compound; space group; method; result
NaVWO6; R3, rhombohedral; PBE; conventional cell volume (hexagonal axes, Z = 3) 336.1 Å³
LaGa3Al4O12; Cm, monoclinic; PBEsol; "unit cell volume 459.4 Å³; number of atoms in the cell 40"